Computed values

At the a learned potential, on a structure that it relaxed and DFT didn't level, HfZrC (Imma) (partner: sapphire(0001)) shows a work of adhesion W$_{ad}$ with α-Al₂O₃(0001) from a machine-learning potential (structure relaxed with that potential, not DFT) of 1.38 J/m^2.

According to MACE-MPA-0 (machine-learned potential), Sr2OsBiO6 (R-3) has a lowest zone-center optical phonon frequency (negative if imaginary) of 78.64 cm-1.

At the r2SCAN level, NbNi$_6$Te$_2$ (I4mm) shows a Nb 4d partial density of states at the Fermi level per eV per Nb atom of 0.63, a Ni 3d partial density of states at the Fermi level per eV per Ni atom of 0.47, a Te 5s partial density of states at the Fermi level per eV per Te atom of 0.041 and a Te 5p partial density of states at the Fermi level per eV per Te atom of 0.49.

At the r²SCAN+rVV10 level, Cs$_2$HgCd$_4$SnSe$_8$ (C2/c) (temperature: 300) shows a r2SCAN BTE lattice thermal conductivity along c at room temperature of 0.23 W/mK.

At the HSE06 with spin–orbit coupling level, electrons in CuPtAsS$_2$ (Cmc2$_1$) shows a S (300 K, doping 1e+18 cm⁻³) of -424 μV K⁻¹, a S (300 K, doping 1e+19 cm⁻³) of -236 μV K⁻¹, a S (300 K, doping 1e+20 cm⁻³) of -104 μV K⁻¹ and a S (300 K, doping 1e+21 cm⁻³) of -62 μV K⁻¹.

According to HSE06, ordered Ba$_{0.5}$Sr$_{0.5}$Au$_2$ (P6/mmm) (remark: doubtful: it includes the strain energy of another functional's geometry) has a ΔH$_f$ of -0.70 eV per atom.

Experiment gives KSbF6 (cubic, Ia-3) a density of 3.457 g/cm³. According to r2SCAN, tetragonal KSbF$_6$ (P4$_2$/mcm) has a crystallographic density D$_x$ of 3.44 g/cc.

According to r²SCAN with spin–orbit coupling, (NH4)2SnCl6 (Fm-3m) has a spin-orbit splitting energy Δ$_0$ of the valence band of 0.069 eV, a VB spin splitting of 0.00 meV, a spin-splitting parameter α of the valence band of 0.00 eV Å, a CB spin splitting of 0.00 meV and a spin-splitting coefficient α for conduction electrons of 0.00 eV Å.